Calculated properties

crystal; symmetry; method; result
AlFeLaGe2; #156; r2SCAN meta-GGA; unit-cell volume (5 atoms) 108.7 Å³
La2InTe; P2/m; DFT (PBEsol); unit-cell volume (Z = 1) 132.5 Å³
ScNiGa2; Cmcm; r2SCAN+rVV10; "unit-cell volume 242.2 Å³; number of formula units Z 4"
Ca3CS; #221; DFT (PBEsol); unit-cell volume (5 atoms) 114.1 Å³
spinel Sn3N4; -; DFT (PBEsol); "unit-cell volume (56 atoms) 739.2 Å³; volume per atom 13.20 Å³"
Heusler GaRu2V; -; r2SCAN meta-GGA; unit-cell volume (16 atoms) 213.1 Å³
NbNaKOF5; #129; r2SCAN meta-GGA; unit-cell volume (Z = 2) 298.3 Å³
HfZn4GeO8; #12; HSE06 hybrid DFT; "unit-cell volume (Z = 2) 312.8 Å³; volume per atom 11.17 Å³"
Pd3YbB2; #191; PET-OMat-S (machine-learned potential); unit-cell volume (Z = 1) 82.88 Å³
SnTiOs2; #225; r2SCAN meta-GGA; "unit-cell volume 248.8 Å³; number of atoms in the cell 16"
Cu3Al; #123; rSCAN; "unit-cell volume 48.45 Å³; number of formula units Z 1"
Ti2N2O; Cmc21; MACE-MPA-0 (machine-learned potential); "unit-cell volume 337.1 Å³; number of formula units Z 4; volume per atom 16.86 Å³"
CuPd; #63; r2SCAN meta-GGA; "unit-cell volume 106.6 Å³; number of atoms in the cell 8; volume per atom 13.33 Å³"
AuAgSr2O4; #12; vdW-DF; "unit-cell volume 269.1 Å³; number of formula units Z 2"
ZrTiN2; P-6m2; PET-OMAD-S (machine-learned potential); "unit-cell volume 42.08 Å³; number of atoms in the cell 4"
Cd2BeSeTe2; P3m1; DFT (PBEsol); "unit-cell volume 167.4 Å³; number of formula units Z 1"
WSe3; Pm-3m; PET-MAD-S 1.6 (machine-learned potential); "unit-cell volume 116.9 Å³; number of formula units Z 1; volume per atom 29.22 Å³"
Co2Ir3Pd3; P-3m1; r2SCAN meta-GGA; "unit-cell volume 110.3 Å³; number of atoms in the cell 8; volume per atom 13.79 Å³"
ordered Si0.5Sn0.5; #187; PET-OMat-S (machine-learned potential); unit-cell volume (4 atoms) 111.7 Å³
PtIr2CoSi4; Pm; SevenNet-0 (machine-learned potential); "unit-cell volume 110.8 Å³; number of atoms in the cell 8; volume per atom 13.85 Å³"
Al2SrTe2Se2; #30; DFT (PBEsol); "unit-cell volume 405.7 Å³; number of atoms in the cell 14"
monoclinic BiBaO3; #12; HSE06 hybrid DFT; unit-cell volume (20 atoms) 328.5 Å³
Cu6GeMoS8; #216; r2SCAN meta-GGA; "unit-cell volume 1158 Å³; number of atoms in the cell 64"
α-MgCl2; -; r2SCAN+D4; "unit-cell volume (hexagonal axes) 199.7 Å³; number of atoms in the cell 9"